Calculated properties

Experimentally, Mg (P63/mmc) has a mean surface energy of 0.79 J/m².
Task: estimate the DFT (r2SCAN) result for a Mg(110) slab (I4/mmm, tetragonal) (top layer Mg, then Mg).
Answer: surface energy σ 0.6 J/m²

Q: What does DFT (r2SCAN) give for the (100) surface of MgTiCo4 (F-43m) (ending in half a plane of Mg over 2 Co)?
A: The surface energy σ is 2.2 J/m².

Q: What does DFT (r2SCAN) give for a Mg3WO6(11-20) slab (R-3, rhombohedral)?
A: The surface energy σ is 1.1 J/m².

Q: What does r²SCAN+rVV10 give for a Cd5OS4(100) slab (I-4m2, tetragonal)?
A: The surface energy σ is 0.6 J/m².

Q: What does DFT-PBEsol give for a W2B(211) slab (I4/mcm, tetragonal)?
A: The surface energy σ is 3.5 J/m².

Task: estimate the DFT (r2SCAN) result for a Fe7Co2(0001) slab (P-3m1, trigonal).
Answer: surface energy σ 2.8 J/m²

Q: What does DFT (r2SCAN) give for the (001) surface of SrGa2Te2Se2 (Cccm)?
A: The surface energy σ is 0.3 J/m².

Task: estimate the hybrid DFT (HSE06) result for an ordered Ga0.8Al0.2As0.8Sb0.2(11-20) slab (R3m, rhombohedral) (8.1 Å film).
Answer: surface energy σ 0.6 J/m²